Simulation summary

We ran SevenNet-l3i5 (machine-learned potential) on Pb₄CoCuAg₂N₂ (No. 139) and found that its single-crystal elastic constant C44 is 1.25 GPa and its VRH Poisson's ratio is 0.415.
We ran PET-MAD-S 1.6 (machine-learned potential) on KLiCdTe2 (P3m1) and found that its single-crystal elastic constant C44 is 11.20 GPa, its VRH Poisson's ratio is 0.282, its longitudinal sound speed in the polycrystalline material is 3.064 km/s, its transverse elastic wave velocity in the polycrystal is 1.689 km/s and its Debye temperature derived from elastic moduli is 176.9 K.
We ran PET-MAD-S 1.6 (machine-learned potential) on ordered In₀.₇₅Al₀.₂₅As₀.₅Sb₀.₅ (No. 156) and found that its single-crystal elastic constant C44 is 21.00 GPa, its VRH Poisson's ratio is 0.295, its theoretical Vickers hardness (Hv, empirical model) is 3.676 GPa, its longitudinal sound speed in the polycrystalline material is 3.984 km/s, its transverse elastic wave velocity in the polycrystal is 2.147 km/s and its Debye temperature derived from elastic moduli is 229.5 K.
When LaSr₃Pd (No. 107) is calculated with PET-MAD-S 1.6 (machine-learned potential), the single-crystal elastic constant C44 is 10.33 GPa, the VRH Poisson's ratio is 0.265, the longitudinal sound speed in the polycrystalline material is 2.889 km/s, the transverse elastic wave velocity in the polycrystal is 1.633 km/s and the Debye temperature derived from elastic moduli is 153.9 K.
When BaCaPBr (No. 166) is calculated with PET-OMat-S (machine-learned potential) (remark: doubtful: it relaxed to a cell whose proportions differ from the given one's by over 8%), the single-crystal elastic constant C44 is 4.05 GPa, the VRH Poisson's ratio is 0.264, the longitudinal sound speed in the polycrystalline material is 2.562 km/s, the transverse elastic wave velocity in the polycrystal is 1.451 km/s and the Debye temperature derived from elastic moduli is 144.8 K.
We ran PET-OMat-S (machine-learned potential) on V₉W₄ (No. 166) and found that its single-crystal elastic constant C44 is 74.40 GPa, its VRH Poisson's ratio is 0.338, its longitudinal sound speed in the polycrystalline material is 5.481 km/s, its transverse elastic wave velocity in the polycrystal is 2.709 km/s and its Debye temperature derived from elastic moduli is 372.7 K.
When In5AlP4As2 (P3m1) is calculated with PET-MAD-S 1.6 (machine-learned potential), the single-crystal elastic constant C44 is 25.38 GPa, the VRH Poisson's ratio is 0.295, the theoretical Vickers hardness (Hv, empirical model) is 4.638 GPa, the longitudinal sound speed in the polycrystalline material is 4.734 km/s, the transverse elastic wave velocity in the polycrystal is 2.552 km/s and the Debye temperature derived from elastic moduli is 287.5 K.
When ordered Hg₀.₂Cd₀.₈Te (No. 160) is calculated with DFT-LDA, the single-crystal elastic constant C44 is 13.13 GPa, the VRH Poisson's ratio is 0.350, the longitudinal sound speed in the polycrystalline material is 3.211 km/s, the transverse elastic wave velocity in the polycrystal is 1.542 km/s and the Debye temperature derived from elastic moduli is 159.9 K.